{"formula": "HgGa2S2Se2", "sg": "C2", "xc": "DFT-r2SCAN", "unit cell volume (Z = 2) [Å³]": 342.9}
{"formula": "RbCaAs", "sg": "P6_3/mmc", "xc": "DFT-r2SCAN", "volume of the conventional unit cell (6 atoms) [Å³]": 212.6}